Computed values

According to r²SCAN, Br6NiPb [No. 148] has a density of 5.387 g cm⁻³, a mean nearest-neighbor separation of 2.483 angstrom, a cell length a of 6.539 angstrom, a unit cell dimension c of 18.62 angstrom and a mean Br-site bond distance (CN = 2) of 2.724 angstrom. According to MS1, Al2O6Sr3 [No. 167] (remark: doubtful) has a harmonic mean of the directional hole effective masses of 2.324 mₑ. According to r2SCAN+D4, BiCl6CsCu2 [No. 148] has a lowest optical phonon frequency at Γ (imaginary shown as negative) of 18.09 cm-1, an average ε∞ of 3.311, an orientationally averaged refractive index in the long-wavelength limit of 1.820 and a ne − no of -0.300. According to PBEsol, Al2Pd2Sr [No. 139] has a G-modulus of 20 GPa and a modulus of elasticity in tension of 55 GPa. According to r²SCAN, Cu2YZn2 [No. 129] has a free-carrier plasma energy without interband screening of 6.07 eV, a smallest principal value of unscreened ħω_p of 4.99 eV, a lowest plasmon frequency of 13.03 eV, a −Re(ε)/Im(ε) at a wavelength of 633 nm of 2.0, a fraction of incident sunlight absorbed by an opaque specimen of 23 % and a daylight transmittance of a 10 nm film of 47 %. At the r2SCAN+rVV10 level, Cl7In2Mg2Na [No. 12] shows a ΔE_hull of 80 meV per atom, an E_coh of 3.34 eV atom⁻¹ and a density of 2.97 g cm⁻³. At the r²SCAN level, AgRhTi4 [No. 123] shows a volume of 16.2 A^3/atom. At the r2SCAN with HSE06 band edges level, a fluorine-on-oxygen antisite defect in Ba2F4O3W [No. 9] (site 4a at 0.06 0.41 0.18) shows an E(0/+) - E_VBM of 3.88 eV and an E(−/0) - E_VBM of 4.98 eV. At the PBEsol+D3(BJ) level, As2Cs3Li3 [No. 166] shows a calculated largest eigenvalue gap in the neighborhood of the Fermi level of 0.959 eV and a calculated energy gap between occupied and unoccupied states of 0.959 eV. According to r2SCAN+rVV10, FeFrS2 [No. 15] has a ΔE to next VB (same spin) of 0.06 eV. According to HSE06 with spin–orbit coupling, Zn0.3125Cd0.6875Se0.875Te0.125/InP on InP(110) has a valence band lineup (Zn0.3125Cd0.6875Se0.875Te0.125 measured from InP) of -0.094 eV, a calculated bandgap of Zn0.3125Cd0.6875Se0.875Te0.125 of 1.375 eV and a calculated bandgap of InP of 1.384 eV. At the r2SCAN+rVV10 level, BrCa2ClF2 [No. 99] shows a ΔE_hull of 6 meV per atom, an E_coh of 4.96 eV atom⁻¹ and a density of 3.55 g cm⁻³. According to revTPSS, α-MnMoO4 [No. 12] (remark: in its own antiferromagnetic order) has a total magnetic moment per atom of 0.00 Bohr magnetons per atom. According to r2SCAN+rVV10, Cu2Ga2Te3S [C2] has a volume of 24.5 A^3/atom. According to r2SCAN+rVV10 with HSE06 band edges, YScO3(001) (Pnma)/MgAl2O4(110) (Fd-3m) has a valence band lineup (YScO3 measured from MgAl2O4) of 0.53 eV and a conduction band lineup (YScO3 measured from MgAl2O4) of -0.44 eV. At the r2SCAN+rVV10 level, HgGa4Sb4Te [R3m] shows a calculated band gap of 0.21 eV. According to r²SCAN, AgNi7 [No. 225] has a cell length a of 7.139 angstrom, a density of 9.468 g cm⁻³ and a mean nearest-neighbor separation of 2.524 angstrom. According to RPBE, the (110) surface of Hf2MoIn [Fm-3m] (slab: large) has a DFT (RPBE) adsorption energy for H* of -0.96 eV. According to HSE06 with spin–orbit coupling, negative charge carriers (e⁻) in AgPSr [No. 194] has a (PF/τ)_max (300 K) of 33 ×10¹⁰ W/(m K² s), a (PF/τ)_max (600 K) of 86 ×10¹⁰ W/(m K² s) and a (PF/τ)_max (900 K) of 130 ×10¹⁰ W/(m K² s). At the r2SCAN+rVV10 level, AgBaHoSSe2 [No. 63] shows a heat of formation of -1.87 eV atom⁻¹. According to HSE06, C20H28N8Na2NiO6 [No. 2] has a calculated band gap of 4.30 eV. At the r²SCAN level, Ge2IrSc3Zn3 [No. 189] shows a Fermi-level DOS including spin-orbit effects of 0.46 per eV per atom. At the r2SCAN+U level, CoCs2LiO4 [No. 70] shows a total magnetic moment per atom of 0.00 Bohr magnetons per atom. At the r²SCAN level, Chevrel-phase BaMo6S8 (01-12) (half a plane of S termination above Mo) shows a work function Φ of 4.98 eV. At the SevenNet-0+D3(BJ) (machine-learned potential) level, Br2H3ITe3Th3 [No. 8] (on the lattice of Th3Se3H3IBr2) (remark: without LO-TO splitting) shows a highest Γ-point phonon frequency of 1055 cm-1. According to r2SCAN+rVV10 with HSE06 band edges, Ba2ZnO3(010) (C2/c)/GeTe(11-20) (R3m) has a conduction band lineup (Ba2ZnO3 measured from GeTe) of 3.55 eV. At the r²SCAN level, BaO8P2Pt (0 0 1) [No. 12] (half a plane of Ba termination above O) shows a γ_surf of 0.89 J/m^2. According to r²SCAN, AgMnSe4Sn [No. 74] has an Ag 4d projected DOS at the Fermi level (states/eV per Ag atom) of 0.099, a Mn 3d projected DOS at the Fermi level (states/eV per Mn atom) of 0.47, a Sn 5s projected DOS at the Fermi level (states/eV per Sn atom) of 0.070, a Sn 5p projected DOS at the Fermi level (states/eV per Sn atom) of 0.026 and a Se 4p projected DOS at the Fermi level (states/eV per Se atom) of 0.37. According to HSE06, the zinc-zinc pair (Zn_Ga–Zn_Ga) in monoclinic Ga2O3 (remark: shallow levels aren't counted) has a lowest stable charge state of -2 e. At the r²SCAN level, CsRbPdH4 [I-4m2] shows an electron band mass of 0.66 mₑ. According to r²SCAN, Ni2SbSnTi2 [No. 122] has a C11 of 240 GPa, a C12 of 87.9 GPa, a C13 of 87.7 GPa, a C33 of 239 GPa, a C44 of 72.7 GPa and a C66 of 73.0 GPa. At the PBE+D3 level, O13V6 [No. 12] shows a spin magnetic moment of V of 0.72 μ_B and a spin magnetic moment of O of 0.11 μ_B.